trigonal In₈P₃As₂Sb₃ (P3m1, trigonal) was studied in PET-MAD-S 1.6 (machine-learned potential), where its cell volume (16 atoms) equals 474.5 Å³ and its volume per atom equals 29.66 Å³.